Simulation summary

When L12 AgAu3 (space group Pm-3m) is calculated with PW91, the unit-cell volume (4 atoms) is 72.84 Å³ and the volume per atom is 18.21 Å³.
When IrNiZn6 (space group Pmm2) is calculated with optPBE-vdW, the unit-cell volume is 111.8 Å³ and the number of formula units Z is 1.
We ran DFT-PBEsol on Ba2LaNbO6 (space group C2/m) and found that its unit-cell volume (20 atoms) is 318.7 Å³.
We ran vdW-DF-cx on orthorhombic PbSbO2I (space group Cmmm) and found that its unit-cell volume is 428.8 Å³ and its number of formula units Z is 4.
We ran r²SCAN+U+rVV10 on LiMnI3 (space group P6322) and found that its unit-cell volume is 302.1 Å³ and its number of formula units Z is 2.
When Cr2Ru2Al3B2 (space group P4/mmm) is calculated with DFT-PBE, the unit-cell volume (18 atoms) is 211.3 Å³.
When orthorhombic Ba2PrGaS5 (space group Ima2) is calculated with DFT-r2SCAN, the unit-cell volume is 925.2 Å³ and the number of atoms in the cell is 36.
When FePt2Ni (space group P2/m) is calculated with DFT (LDA), the unit-cell volume is 51.78 Å³, the number of atoms in the cell is 4 and the volume per atom is 12.95 Å³.
We ran DFT-r2SCAN on HfTiRh6 (space group P4/mmm) and found that its unit-cell volume (8 atoms) is 115.9 Å³.
When orthorhombic Gd2TlSi3 (space group Fddd) is calculated with PBE+U, the unit-cell volume is 2141 Å³, the number of formula units Z is 16 and the volume per atom is 22.30 Å³.
When tetragonal CsAuBr3 perovskite is calculated with PET-OMAD-S+D3(BJ) (machine-learned potential), the unit-cell volume (Z = 4) is 606.8 Å³ and the volume per atom is 30.34 Å³.
When monoclinic ZrSnO4 (space group C2/m) is calculated with optPBE-vdW, the unit-cell volume is 359.5 Å³ and the number of formula units Z is 4.
We ran DFT (LDA) on tetragonal Na2InAlSe4 (space group I-4) and found that its unit-cell volume is 430.0 Å³ and its number of atoms in the cell is 16.
We ran DFT (LDA) on orthorhombic AlAg (space group Pmmn) and found that its unit-cell volume (4 atoms) is 62.78 Å³.
We ran DFT-r2SCAN on tetragonal K2RuCuAs2 (space group P-4m2) and found that its unit-cell volume is 137.2 Å³ and its number of formula units Z is 1.
When monoclinic GeSiS3 (space group P2_1/c) is calculated with r²SCAN+rVV10, the unit-cell volume is 463.8 Å³, the number of atoms in the cell is 20 and the volume per atom is 23.19 Å³.
When ScIn3Cr2O12 (space group Amm2) is calculated with PET-MAD-S 1.6 (machine-learned potential), the unit-cell volume is 434.9 Å³ and the number of atoms in the cell is 36.
When tetragonal Sr2MgAg4Ge3 (space group P-4m2) is calculated with DFT-r2SCAN, the unit-cell volume (Z = 1) is 221.2 Å³.
We ran DFT-r2SCAN on tetragonal NiCu4Ge (space group P4/nmm) and found that its unit-cell volume (Z = 2) is 141.1 Å³.
We ran r²SCAN+U on hexagonal Cs3VF8 (space group P6_3mc) and found that its unit-cell volume (24 atoms) is 497.8 Å³ and its volume per atom is 20.74 Å³.
We ran SevenNet-l3i5 (machine-learned potential) on tetragonal Zr2Rh2Ag (space group P4/mbm) and found that its unit-cell volume is 186.1 Å³, its number of formula units Z is 2 and its volume per atom is 18.61 Å³.
When orthorhombic NaRu4P4 (space group Cmmm) is calculated with r²SCAN+rVV10, the unit-cell volume is 292.3 Å³, the number of atoms in the cell is 18 and the volume per atom is 16.24 Å³.
We ran rev-vdW-DF2 on MnPtO4 (space group C2/m) and found that its unit-cell volume (Z = 2) is 135.2 Å³.
We ran PBE+D3(BJ) on CdHgPCl (space group R3m) and found that its unit-cell volume (hexagonal axes) is 337.0 Å³, its number of formula units Z is 3 and its volume per atom is 28.08 Å³.